Calculated properties

Q: What does r2SCAN with HSE06 band edges give for chlorine incorporated on the oxygen sublattice (ClO) in monoclinic AlNbO4 [C2/m] (4i site at (0.37, 0, 0.81)) (remark: further charges may be stable)?
A: The number of singly occupied orbitals in the +1 charge state is 0.00 and the number of singly occupied orbitals in the 0 charge state is 1.

Q: What does r2SCAN with HSE06 band edges give for a native aluminum interstitial (Al_{i}) in Al7BN8 [Cm]?
A: The number of singly occupied orbitals in the +3 charge state is 0.00, the number of singly occupied orbitals in the +2 charge state is 1, the number of singly occupied orbitals in the +1 charge state is 0.00 and the number of singly occupied orbitals in the 0 charge state is 1.

Q: What does r2SCAN with HSE06 band edges give for a native aluminum interstitial (Al_{i}) in chalcopyrite CuAlSe2?
A: The number of singly occupied orbitals in the +3 charge state is 0.00, the number of singly occupied orbitals in the +2 charge state is 1, the number of singly occupied orbitals in the +1 charge state is 0.00 and the number of singly occupied orbitals in the -1 charge state is 0.00.

Task: estimate the r2SCAN with HSE06 band edges result for a strontium vacancy (VSr) in SrSnSi3O9 [P-6c2] (remark: further charges may be stable).
Answer: number of singly occupied orbitals in the -1 charge state 1 and number of singly occupied orbitals in the -2 charge state 0.00

Task: estimate the r2SCAN with HSE06 band edges result for Mn on Ba's site in Ba3P6O6N8 [P-3] (site 2d at 1/3 2/3 0.11) (remark: further charges may be stable).
Answer: number of singly occupied orbitals in the 0 charge state 5, number of singly occupied orbitals in the -1 charge state 4 and number of singly occupied orbitals in the -3 charge state 0.00

Q: What does r2SCAN with HSE06 band edges give for a rhodium antisite on the strontium site (RhSr) in Sr2RhTaO6 [I4/m]?
A: The number of singly occupied orbitals in the +1 charge state is 0.00, the number of singly occupied orbitals in the 0 charge state is 1 and the number of singly occupied orbitals in the -2 charge state is 1.

Q: What does r2SCAN with HSE06 band edges give for a silicon vacancy (VSi) in Ag4SiO4 [P4_2/n] (remark: further charges may be stable)?
A: The number of singly occupied orbitals in the +1 charge state is 1, the number of singly occupied orbitals in the -2 charge state is 0.00 and the number of singly occupied orbitals in the -3 charge state is 1.

Task: estimate the r2SCAN with HSE06 band edges result for a barium vacancy (VBa) in BaY2Si2O7F2 [P-1].
Answer: number of singly occupied orbitals in the -1 charge state 1 and number of singly occupied orbitals in the -2 charge state 0.00

Task: estimate the r2SCAN with HSE06 band edges result for Sr vacancy in Ruddlesden-Popper SrLa2Al2O7 [I4/mmm].
Answer: number of singly occupied orbitals in the -1 charge state 1 and number of singly occupied orbitals in the -2 charge state 0.00

Q: What does r2SCAN with HSE06 band edges give for silicon incorporated on the zirconium sublattice (SiZr) in ferroelectric orthorhombic ZrO2 (remark: further charges may be stable)?
A: The number of singly occupied orbitals in the +4 charge state is 0.00, the number of singly occupied orbitals in the +3 charge state is 1, the number of singly occupied orbitals in the +2 charge state is 0.00, the number of singly occupied orbitals in the 0 charge state is 0.00, the number of singly occupied orbitals in the -1 charge state is 1 and the number of singly occupied orbitals in the -2 charge state is 0.00.

Task: estimate the r2SCAN with HSE06 band edges result for nitrogen incorporated on the oxygen sublattice (NO) in KTlO2 [R-3m].
Answer: number of singly occupied orbitals in the +3 charge state 2, number of singly occupied orbitals in the +2 charge state 1, number of singly occupied orbitals in the +1 charge state 0.00, number of singly occupied orbitals in the 0 charge state 1 and number of singly occupied orbitals in the -1 charge state 0.00

Task: estimate the r2SCAN+rVV10 with HSE06 band edges result for nitrogen incorporated on the sulfur sublattice (NS) in BaS2 [C2/c].
Answer: number of singly occupied orbitals in the +1 charge state 2, number of singly occupied orbitals in the 0 charge state 1 and number of singly occupied orbitals in the -1 charge state 0.00

Task: estimate the r2SCAN+rVV10 with HSE06 band edges result for an iodine vacancy (VI) in K3OI [Pm-3m].
Answer: number of singly occupied orbitals in the +1 charge state 0.00, number of singly occupied orbitals in the 0 charge state 1 and number of singly occupied orbitals in the -1 charge state 0.00

Q: What does r2SCAN with HSE06 band edges give for aluminum incorporated on the zinc sublattice (AlZn) in wurtz-kesterite Li2ZnSnSe4?
A: The number of singly occupied orbitals in the +1 charge state is 0.00, the number of singly occupied orbitals in the 0 charge state is 1 and the number of singly occupied orbitals in the -1 charge state is 0.00.

Q: What does r2SCAN with HSE06 band edges give for Al on Zr's site in tetragonal SrZrO3 [I4/mcm] (remark: The perfect crystal gains by a distortion that a defect or a carrier set off in another calculation, so it is probably unstable at 0 K, and these numbers are for the undistorted form)?
A: The number of singly occupied orbitals in the +2 charge state is 1, the number of singly occupied orbitals in the +1 charge state is 0.00, the number of singly occupied orbitals in the 0 charge state is 1 and the number of singly occupied orbitals in the -1 charge state is 0.00.

Task: estimate the r2SCAN with HSE06 band edges result for chromium incorporated on the antimony sublattice (CrSb) in K2AgSb3O9 [Pn-3].
Answer: number of singly occupied orbitals in the +1 charge state 0.00, number of singly occupied orbitals in the 0 charge state 1, number of singly occupied orbitals in the -1 charge state 2 and number of singly occupied orbitals in the -2 charge state 3